vdW-DF2 gives GaAl3N4 (P-43m, #215) a unit cell volume of 90.52 Å³ and a number of formula units Z of 1.